[r²SCAN] AgAu5Zn4 in No. 123: N(E_F) including spin-orbit coupling = 0.25 per eV per atom
[evGW0@r2SCAN] As2GeTe4 in No. 166, +1.2% equibiaxial strain in (0001) (remark: doubtful): calculated E_g = 0.4 eV
[r²SCAN] Mg4NiZn in No. 69, Ga substituting for Zn, sublattice concentration 1/4: lattice parameter a = 9.041 Å, cell length b = 9.062 Å, c-axis length = 10.82 Å, mean distance between the dopant and its 10 nearest neighbours = 2.787 Å, change in average atomic volume = 0.289 %
[r²SCAN] NSc4SiSn in No. 63, 119Sn Mössbauer spectrum: Sn isomer shift δ (vs. CaSnO3 or SnO2) = 1.77 mm/s, Sn quadrupole splitting = 0.34 mm/s, electric field gradient V_zz at Sn = -4.05 ×10²¹ V/m², asymmetry parameter of the electric field gradient at Sn = 0.23
[r²SCAN] BiPd15Sn4 in No. 123: 6s-projected electron count per Bi site in the occupied bands = 1.7, barycentre of the filled part of the Bi 6s band referenced to the Fermi energy = -11.49 eV, 6p-projected electron count per Bi site in the occupied bands = 2.9, barycentre of the filled part of the Bi 6p band referenced to the Fermi energy = -4.84 eV
[r2SCAN+rVV10] InSe3Si in No. 162, at a temperature of 600 K: median speed of heat-carrying phonons along the highest-κ direction = 2.0 km s⁻¹, median τ_ph (heat carriers, highest-κ direction) = 7.7 ps
[r²SCAN] niobium iron antimonide (NbFeSb) in No. 216, at a temperature of 600 K: median mean free path of heat-carrying phonons = 24 nm, κ-weighted median phonon speed = 3.1 km s⁻¹, median heat-carrier lifetime = 6.9 ps
[r2SCAN+rVV10] amorphous Hf52La37Al11 oxide (remark: a learned potential made the glass; this method failed its lab check; its conductivities tend to be low): κ at 300 K in the Allen-Feldman model = 0.761 W/m-K, thermal diffusivity D at T = 300 K = 0.330 mm²/s
[r2SCAN with HSE06 band edges] Ir2P on top of 3C-SiC(110) (remark: this method failed its lab check): electron barrier height = 0.57 eV, hole barrier height = 1.66 eV
[N12] GaIn3N3Sb in No. 156: electronic density of states near the Fermi level (within about 0.2 eV) = 0.210 states/eV per atom
[PBEsol] Al2As2GaSb in No. 1: B_0 = 64 GPa
[r²SCAN] GaTi2W in No. 123: wavelength of the reflectance dip = 560 nm, reflectance at the dip = 51 %
[r²SCAN] Au6Sc2Zn in No. 136: hyperbolic bandwidth = 0.00 eV, mean imaginary part of the interband dielectric function from 800 to 2500 nm = 54
[r²SCAN] Cu9La2Mg3 in No. 21: average volume per atom = 17 A^3/atom
[r²SCAN] RbTlGeO2S in P-1: calculated smallest direct gap = 2.77 eV, calculated E_g^SOC = 2.49 eV
[r2SCAN+rVV10] Hf0.5Ti0.5S3 in No. 11, configurationally random alloy: enthalpy of formation = -1.3 eV atom⁻¹